Calculated properties

Task: estimate the r²SCAN with HSE06 band edges result for a V_Sn center in tetragonal rutile O2Sn.
Answer: (4-/3-) charge transition level above the VBM 2.66 eV and (4-/3-) charge transition level below the CBM 0.18 eV

Q: What does DD-RSH-CAM give for a V_As center in AgAl3As2Te2 [P-4m2] (remark: further charges may be stable)?
A: The (-/+) charge transition level above the VBM is 0.46 eV and the (-/+) charge transition level below the CBM is 1.26 eV.

Q: What does HSE06 give for an In_Zr center in m-O2Zr?
A: The acceptor ionization energy (-/0) is 0.59 eV and the (-/0) charge transition level below the CBM is 4.62 eV.

Task: estimate the HSE06 result for a C_O center in β-HfMo2O8 [C2/c] (8f site at (0.15, 0.16, 0.94)).
Answer: (2+/4+) charge transition level above the VBM 2.68 eV, (2+/4+) charge transition level below the CBM 1.69 eV, (+/2+) charge transition level above the VBM 3.05 eV, (+/2+) charge transition level below the CBM 1.33 eV, (0/+) charge transition level above the VBM 3.56 eV and donor ionization energy (0/+) 0.82 eV

Q: What does r²SCAN with HSE06 band edges give for a Sm_La center in La2O7Si2 [P1] (crystallographic site 1a located at 0.06, 0.53, 0.48) (remark: 4f levels left out)?
A: The acceptor ionization energy (-/0) is 5.74 eV and the (-/0) charge transition level below the CBM is 0.42 eV.

Q: What does r2SCAN give for the F_i-Zr_In associate in bixbyite In2O3 [Ia-3]?
A: The (0/+) charge transition level above the VBM is 0.02 eV.

Task: estimate the HSE06 result for a Ni_Mo center in 2H-MoS2 (remark: The perfect crystal gains by a distortion that a defect or a carrier set off in another calculation, so it is probably unstable at 0 K, and these numbers are for the undistorted form).
Answer: acceptor ionization energy (-/0) 0.53 eV and (-/0) charge transition level below the CBM 0.82 eV

Q: What does r²SCAN+rVV10 with HSE06 band edges give for a N_S center in BiPS4 [Ibca] (16f site at (0.07, 0.0, 0.66))?
A: The (-/3+) charge transition level above the VBM is 0.74 eV and the (-/3+) charge transition level below the CBM is 1.54 eV.

Q: What does r²SCAN with HSE06 band edges give for a N_O center in orthorhombic perovskite InO3Pr (Wyckoff 8d, x = 0.2, y = 0.56, z = 0.69) (remark: further charges may be stable; 4f levels left out)?
A: The (2+/3+) charge transition level above the VBM is 0.94 eV, the (2+/3+) charge transition level below the CBM is 3.27 eV, the (0/2+) charge transition level above the VBM is 1.32 eV, the (0/2+) charge transition level below the CBM is 2.89 eV, the acceptor ionization energy (-/0) is 1.95 eV and the (-/0) charge transition level below the CBM is 2.26 eV.

Task: estimate the r²SCAN+rVV10 with HSE06 band edges result for Sb on Te's site in Te2SeO7 [Pmn21].
Answer: (-/+) charge transition level above the VBM 1.78 eV and (-/+) charge transition level below the CBM 2.77 eV

Q: What does HSE06 give for a V_Y center in O6WY2 [P212121] (crystallographic site 4a located at 0.02, 0.1, 0.47)?
A: The (3-/2-) charge transition level above the VBM is 1.90 eV and the (3-/2-) charge transition level below the CBM is 3.08 eV.

Q: What does HSE06 give for Sn on As's site in MgAs4 [P41212] (site 8b at 0.07 0.68 0.8)?
A: The acceptor ionization energy (-/0) is 0.33 eV and the (-/0) charge transition level below the CBM is 1.14 eV.

Task: estimate the r2SCAN result for the F_O-As_Ge associate in rutile GeO2.
Answer: (0/2+) charge transition level above the VBM 1.79 eV

Q: What does r2SCAN give for the V_Ga-Sn_In associate in GaInO4Zn [P2/m] (alloy with ordered site occupancy)?
A: The (2-/-) charge transition level above the VBM is 0.71 eV.

Task: estimate the HSE06 result for a V_F center in alpha-AlF6Li3 (crystallographic site 4a located at 0.03, 0.1, 0.64).
Answer: (0/+) charge transition level above the VBM 7.63 eV, donor ionization energy (0/+) 3.07 eV, acceptor ionization energy (-/0) 8.32 eV and (-/0) charge transition level below the CBM 2.38 eV

Q: What does DD-RSH-CAM give for a Ti_i center in orthorhombic CaO3Ti [Pnma] (remark: By its imaginary polar vibration the perfect crystal would distort at 0 K, and these numbers are for the undistorted form)?
A: The (3+/4+) charge transition level above the VBM is 4.00 eV and the (3+/4+) charge transition level below the CBM is 0.94 eV.

Task: estimate the r²SCAN with HSE06 band edges result for an As_Te center in PtSnTe [Pca21].
Answer: acceptor ionization energy (-/0) 0.00 eV and (-/0) charge transition level below the CBM 0.16 eV

Task: estimate the r2SCAN result for the V_O-B_Si associate in zircon-type HfO4Si (remark: B_Si–v_O(-4) has rearranged away from the named sites; some electrons of B_Si–v_O(-4) may be the host's own; B_Si–v_O(-4) may not be converged).
Answer: (4-/-) charge transition level above the VBM 5.83 eV

Q: What does r2SCAN give for La on Zr's site next to Mg on Hf's site in HfZrO4 [Pc] (an ordered alloy) (remark: the host may rearrange around La_Zr–Mg_Hf(0); the host may rearrange around La_Zr–Mg_Hf(-1))?
A: The acceptor ionization energy (-/0) is 0.44 eV.

Task: estimate the HSE06 result for a C_P center in AlP3Sr3 [Cmce] (8f site at (0, 0.21, 0.4)).
Answer: acceptor ionization energy (-/0) 0.71 eV and (-/0) charge transition level below the CBM 1.09 eV

Task: estimate the r²SCAN with HSE06 band edges result for a Mg_Cu center in CuNaS3Zr [Cmcm] (remark: further charges may be stable).
Answer: (0/+) charge transition level above the VBM 1.31 eV and donor ionization energy (0/+) 0.09 eV

Task: estimate the DD-RSH-CAM result for an In_Cd center in Ag2CdS4Si [Pmn21] (remark: further charges may be stable).
Answer: (-/+) charge transition level above the VBM 2.25 eV and (-/+) charge transition level below the CBM 0.50 eV

Task: estimate the HSE06 result for a V_Ca center in B2CaLi4O6 [Pnnm].
Answer: (2-/-) charge transition level above the VBM 1.36 eV and (2-/-) charge transition level below the CBM 5.33 eV

Task: estimate the r2SCAN result for the Si_Al-Si_Al associate in AlN.
Answer: (0/2+) charge transition level above the VBM 4.24 eV